First-principles data

r²SCAN predicts that Hf$_{2}$NiAs$_{2}$ (hafnium nickel arsenide) in P6$_{3}$/mmc, hexagonal has an ε$_{2}$ at 3 eV excluding the intraband (Drude) term of 15 and an ε$_{2}$ at 5 eV excluding the intraband (Drude) term of 10. r²SCAN+rVV10 gives Ba2PrInSe5 in Cmc21 a C44 of 18.9 GPa, a C55 of 33.8 GPa and a C66 of 24.6 GPa. r²SCAN+rVV10 predicts that LiInThCl6 in P-31c has an electric field gradient (EFG) V$_{zz}$ at lithium nuclei of -0.018 ×10²¹ V/m², an asymmetry parameter of the electric field gradient at Li of 0.00, a magnitude of C$_{Q}$(Li) of 0.017 MHz, a highest NQR transition frequency for Li of 0.009 MHz, an electric field gradient (EFG) V$_{zz}$ at indium nuclei of -0.50 ×10²¹ V/m² and an asymmetry parameter of the electric field gradient at In of 0.00. r²SCAN gives BiInO2 in P63/mmc a bare Drude plasma energy of 6.43 eV, a smallest principal Drude plasma energy ħω_p of 2.61 eV, a lowest plasmon energy of 11.01 eV, an interband threshold energy E$_{ib}$ of 1.84 eV, a plasmonic quality factor −ε$_{1}$/ε$_{2}$ at 633 nm of 0.95 and a total solar absorptance of an opaque surface of 41 %. r²SCAN predicts that AlNb3O6 in R-3 has a formation enthalpy of -2.71 eV/atom. r²SCAN+rVV10 gives Fd-3m Ti2C(110) on Im-3m W(110), fit 2 an ideal work of separation of 4.41 J/m² and a closest atomic contact across the interface of 2.19 angstrom. r²SCAN predicts that FeCo intermetallic in Cmmm, orthorhombic has a N_3d(E$_{F}$) of Fe in states/(eV·Fe atom) of 0.37 and a N_3d(E$_{F}$) of Co in states/(eV·Co atom) of 0.41. r²SCAN+rVV10 predicts that MoSe2 in R-3m has a cell volume per atom of 20.2 Å³/atom. r²SCAN gives Sc2Pt3Ge2 in Pbam a bulk modulus K of 165 GPa. r²SCAN+U gives CePu2O4 in Fd-3m an ω$_{p}$ of 1.26 eV, a root-mean-square Fermi velocity of 1.51 ×10⁵ m/s, a bulk resistivity × electron mean free path of 56.0 ×10⁻¹⁶ Ω m² and a degree of spin polarization of the current of 44 %. optB88-vdW gives CoPS in Pmn2$_{1}$, orthorhombic (+1% [100] uniaxial strain) (remark: doubtful: the gap is so narrow that the bands may be crossed or inverted) a calculated minimum vertical band gap of 0.919 eV. r²SCAN predicts that Pd$_{2}$P (palladium phosphide) in Fm$\bar{3}$m, cubic has a color coordinate L* of 75, an a* value of 4, a CIELAB b* (+ yellow, − blue) of 23 and a chroma (C*$_{ab}$) of 24. r²SCAN+U gives the spinel Ni$_{2}$GeO$_{4}$ (1 1 1) surface (terminated by a half-occupied layer of Ni over 4 O) a calculated band gap energy at the crystal face of 1.49 eV. r²SCAN+U gives NiCo2Mn3(PO4)6 in P1 a saturation magnetization of 0.20 T. PBEsol gives LaCoPtAs$_{2}$ (lanthanum cobalt platinum arsenide) in I$\bar{4}$m2, tetragonal a magnetic moment per atom of 0.27 μB per atom. r²SCAN gives SrLa$_{3}$LuSi$_{3}$O$_{13}$ in P2$_{1}$, monoclinic a magnetic moment per atom of 0.00 μB per atom.